According to PET-OMat-S (machine-learned potential), NbW2 in C2/m has a unit cell volume (12 atoms) of 201.4 Å³. According to GFN1-xTB (tight binding), HfS8W3 in P-6m2 has a volume of the unit cell of 217.1 Å³, a number of atoms in the cell of 12 and a volume per atom of 18.09 Å³. At the DFT-r2SCAN level, MgZrPdAl in F-43m shows a unit cell volume (Z = 4) of 286.1 Å³. At the DFT-r2SCAN level, IrVZr in Amm2 shows a volume of the unit cell (Z = 8) of 397.2 Å³ and a volume per atom of 16.55 Å³. According to r2SCAN+rVV10, U2Mo in P6/mmm has a volume of the unit cell of 53.46 Å³ and a number of formula units Z of 1. At the rev-vdW-DF2 level, β-AsLiSe2 shows a unit cell volume of 345.0 Å³ and a number of formula units Z of 4. According to PET-OMat-S (machine-learned potential), AgCoCuTi in P4mm has a unit cell volume (Z = 1) of 56.74 Å³. At the DFT (LDA) level, BiPSeSr4 in I4mm shows a unit cell volume (Z = 2) of 490.0 Å³.